## P63/mmc Hf(10-10) on P-3m1 SrZn2P2(10-11)
r²SCAN+rVV10 results
shortest interfacial contact distance: 2.71 Å
interfacial dipole shift: 1.21 eV

## Fm-3m LaN(100) on P-43m Cu3TaSe4(100)
r²SCAN+rVV10 results
shortest interfacial contact distance: 1.89 Å

## CuSe$_2$(010)/BP(110)
r²SCAN+rVV10 results
shortest interfacial contact distance: 2.04 Å
interfacial dipole shift: 0.0630 eV

## trigonal SiO$_2$(10$\bar{1}$0)/InTaO$_4$(010)
r²SCAN+rVV10 results
shortest interfacial contact distance: 1.68 Å

## SrAl$_4$O$_7$(001)/BPO$_4$(100)
r²SCAN+rVV10 results
shortest interfacial contact distance: 1.41 Å
interfacial dipole shift: -2.20 eV

## F-43m GaAs(100) on F-43m AlAs(100), fit 2
r²SCAN+rVV10 results
shortest interfacial contact distance: 2.45 Å
potential step due to the interface dipole: -0.06 eV

## SiO$_2$(110) (I$\bar{4}$2d)/Sr$_2$ZnN$_2$(110)
r²SCAN+rVV10 results
shortest interfacial contact distance: 1.74 Å

## TaN(11$\bar{2}$0) (P$\bar{6}$2m)/RuAl(100)
r²SCAN+rVV10 results
shortest interfacial contact distance: 2.06 Å

## Sn(100)/Sr$_2$TiO$_4$(001)
r²SCAN+rVV10 results
shortest interfacial contact distance: 2.21 Å
interfacial dipole shift: 2.42 eV

## Ag(111)/Sr$_2$Sn(100)
r²SCAN+rVV10 results
shortest interfacial contact distance: 2.78 Å
interfacial dipole shift: 2.45 eV

## bcc W(100)/MgO(100)
r²SCAN+rVV10 results
shortest interfacial contact distance: 2.36 Å
interfacial dipole shift: 2.52 eV

## Mo$_2$C(010)/MgCN$_2$(01$\bar{1}$2)
r²SCAN+rVV10 results
shortest interfacial contact distance: 2.28 Å
interfacial dipole shift: 1.04 eV

## MgPd(111)/Cu$_2$HgSiSe$_4$(010)
r²SCAN+rVV10 results
shortest interfacial contact distance: 2.54 Å
interfacial dipole shift: -0.166 eV

## Mg(0001)/RbLuO$_2$(10$\bar{1}$4)
r²SCAN+rVV10 results
shortest interfacial contact distance: 1.98 Å
interfacial dipole shift: 2.64 eV

## MgAg(100)/tetragonal ZrO$_2$(001)
r²SCAN+rVV10 results
shortest interfacial contact distance: 2.01 Å
interfacial dipole shift: -0.35 eV

## CoSb$_3$(110)/CuInTe$_2$(110)
r²SCAN+rVV10 results
shortest interfacial contact distance: 2.47 Å

## Mg(0001)/Ca$_2$PI(0001)
r²SCAN+rVV10 results
shortest interfacial contact distance: 3.15 Å
interfacial dipole shift: 0.435 eV